Q: What does DFT-r2SCAN give for BaRh2AsP (Cmcm) (remark: metallic, and in good metals electrons carry most of the heat)?
A: The bulk-to-shear modulus ratio is 2.04, the v<sub>l</sub> is 4.45 km/s, the transverse elastic wave velocity v<sub>t</sub> is 2.42 km/s, the average sound velocity is 2.70 km/s, the Debye temperature is 293 K and the lower limit of lattice thermal conductivity is 0.69 W/m-K.

Q: What does DFT-r2SCAN give for MnCoNi<sub>2</sub> (P4/mmm) (remark: metallic, and in good metals electrons carry most of the heat)?
A: The bulk-to-shear modulus ratio is 2.12, the v<sub>l</sub> is 5.81 km/s, the transverse elastic wave velocity v<sub>t</sub> is 3.13 km/s, the average sound velocity is 3.49 km/s, the Debye temperature is 462 K and the lower limit of lattice thermal conductivity is 1.3 W/m-K.